{"compound": "mottramite (PbCuVO₅H)", "method": "r²SCAN+U", "conventional cell volume (36 atoms) [Å³]": 430.6}
{"compound": "La5Ru2", "space_group": "C2/c", "method": "r2SCAN meta-GGA", "cell volume V (28 atoms) [Å³]": 843.9, "volume per atom [Å³]": 30.14}
{"compound": "cubic perovskite CaFeO3", "space_group": "Pm-3m", "method": "PET-OMat-S (machine-learned potential)", "cell volume V [Å³]": 56.07, "number of atoms in the cell": 5}
{"compound": "Ni2IrCu", "space_group": "P4/mmm", "method": "r2SCAN meta-GGA", "conventional cell volume [Å³]": 47.24, "number of formula units Z": 1, "volume per atom [Å³]": 11.81}
{"compound": "calcium-intercalated graphite (CaC₆)", "method": "DFT-LDA", "unit-cell volume (hexagonal axes) [Å³]": 210.0, "number of formula units Z": 3}
{"compound": "Bi₇As", "space_group": "R3m, rhombohedral", "method": "r²SCAN+D3(BJ)", "unit cell volume (hexagonal axes) [Å³]": 820.7, "number of atoms in the cell": 24}
{"compound": "CaLiLuIn", "space_group": "F-43m", "method": "optB86b-vdW", "volume of the conventional unit cell (16 atoms) [Å³]": 407.4}
{"compound": "LaNi2Ge2", "space_group": "I4/mmm", "method": "r2SCAN meta-GGA", "conventional cell volume (10 atoms) [Å³]": 173.2, "volume per atom [Å³]": 17.32}
{"compound": "C3H12GaN", "space_group": "R3m", "method": "PET-MAD-S 1.6+D3(BJ) (machine-learned potential)", "unit cell volume (hexagonal axes, Z = 3) [Å³]": 487.2}
{"compound": "AgPtCa₆", "space_group": "Amm2, orthorhombic", "method": "HSE06 hybrid DFT", "unit-cell volume (Z = 2) [Å³]": 533.8}
{"compound": "Ga₂IrNiCa", "space_group": "I-4m2, tetragonal", "method": "r2SCAN meta-GGA", "unit cell volume (10 atoms) [Å³]": 173.0}
{"compound": "barytocalcite BaCaC₂O₆", "method": "r2SCAN meta-GGA", "volume of the conventional unit cell (20 atoms) [Å³]": 266.8}
{"compound": "Ga2In2B2AsSb5", "space_group": "Pmm2", "method": "GGA-PBEsol", "volume of the conventional unit cell [Å³]": 304.4, "number of formula units Z": 1, "volume per atom [Å³]": 25.37}
{"compound": "anti-CdCl2-type Cs₂O", "method": "r²SCAN+D3(BJ)", "unit-cell volume (hexagonal axes, Z = 3) [Å³]": 296.2}
{"compound": "InNi₂", "space_group": "Fd-3m, cubic", "method": "SevenNet-0 (machine-learned potential)", "volume of the conventional unit cell [Å³]": 335.2, "number of atoms in the cell": 24}
{"compound": "Pb₁₆O₁₅Te", "space_group": "Cm, monoclinic", "method": "HSE06+D3", "unit cell volume (64 atoms) [Å³]": 1281}
{"compound": "HgGeS", "space_group": "P3m1, trigonal", "method": "PET-OMat-S (machine-learned potential)", "cell volume (Z = 1) [Å³]": 85.60, "volume per atom [Å³]": 28.53}
{"compound": "TiSmN₂", "space_group": "Pmmn, orthorhombic", "method": "r2SCAN meta-GGA", "unit cell volume [Å³]": 104.2, "number of atoms in the cell": 8, "volume per atom [Å³]": 13.02}
{"compound": "IrRuBa₂Ge₂", "space_group": "P-4m2, tetragonal", "method": "r²SCAN+rVV10", "cell volume [Å³]": 154.0, "number of atoms in the cell": 6}
{"compound": "PtCaSb", "space_group": "Pnma, orthorhombic", "method": "r2SCAN meta-GGA", "cell volume V [Å³]": 267.8, "number of atoms in the cell": 12}
{"compound": "Zn₂SSe", "space_group": "P3m1, trigonal", "method": "MACE-MPA-0 (machine-learned potential)", "unit cell volume [Å³]": 88.03, "number of formula units Z": 1}
{"compound": "Ti4RhAg", "space_group": "P4/mmm", "method": "mBEEF", "unit cell volume [Å³]": 96.74, "number of atoms in the cell": 6}
{"compound": "Ca2Pt6BP", "space_group": "Pmmn", "method": "r2SCAN meta-GGA", "cell volume V [Å³]": 341.8, "number of formula units Z": 2}
{"compound": "ZnRh₂Ca₂", "space_group": "C2/c, monoclinic", "method": "r2SCAN meta-GGA", "unit cell volume (20 atoms) [Å³]": 406.5}
{"compound": "Sn₄CaSrSe₆", "space_group": "C2/m, monoclinic", "method": "optB86b-vdW", "unit-cell volume [Å³]": 665.3, "number of formula units Z": 2}
{"compound": "LaSAt", "space_group": "C2/m, monoclinic", "method": "rVV10", "cell volume V (Z = 4) [Å³]": 440.7}
{"compound": "hcp Fe", "space_group": "P6₃/mmc, hexagonal", "method": "SevenNet-l3i5 (machine-learned potential)", "volume of the unit cell [Å³]": 20.55, "number of atoms in the cell": 2}
{"compound": "Ti2SiGe", "space_group": "Pmmm", "method": "r2SCAN meta-GGA", "unit cell volume [Å³]": 60.85, "number of formula units Z": 1}
{"compound": "WMo2SnSe8", "space_group": "P3m1", "method": "HSE06+D3(BJ)", "unit cell volume (Z = 1) [Å³]": 240.4}
{"compound": "InSc₃Y₂N₆", "space_group": "Cm, monoclinic", "method": "GGA-PBE", "unit-cell volume [Å³]": 307.9, "number of formula units Z": 2}
{"compound": "MgYKTe₃", "space_group": "Cmcm, orthorhombic", "method": "r2SCAN meta-GGA", "cell volume (24 atoms) [Å³]": 841.0, "volume per atom [Å³]": 35.04}
{"compound": "antifluorite Na₂Te", "method": "GGA-PBEsol", "conventional cell volume [Å³]": 381.8, "number of atoms in the cell": 12, "volume per atom [Å³]": 31.81}